Simulation summary

formula	space group	case	functional	remark	result
rhombohedral AmNa2AtO6	R-3, no. 148	-	r2SCAN shifted to the HSE06 gap	-	theoretical energy difference ΔE (absorption onset minus band gap) 0.33 eV; optical absorption edge at 10 μm⁻¹ (direct transitions only) 1.93 eV; α at 589 nm (direct transitions only) 40 per μm; limiting efficiency of a 0.5-micrometre-thick solar cell based on the direct absorption spectrum 21.7 %
alpha-Al2O3	R-3c	Si on Al's site next to Zr on Al's site	HSE06	-	defect magnetic moment μ in the q = +2 state 0 μ_B; defect magnetic moment μ in the q = 0 state 0 μ_B; defect magnetic moment μ in the q = -2 state 0 μ_B
monoclinic In2ZnTeS3	P2/m, no. 10	-	r2SCAN+rVV10	-	ω_max 362 1/cm; maximum longitudinal phonon frequency at the Gamma point 361 1/cm; mean phonon frequency 173 1/cm; Debye temperature from the mean phonon frequency 332 K; maximum phonon gap 24 1/cm; vibrational zero-point energy 32.2 meV/atom
triclinic As16S17	P1, no. 1	wavelength: 355, thickness: 2000, diameter: 50, bias: 3, gap: HSE06, bands: semilocal	AMSET (on r2SCAN's bands)	without piezoelectric scattering	electron drift mobility in the photodiode 3.8 cm²/(V s); hole mobility in the photodiode 16.8 cm²/(V s)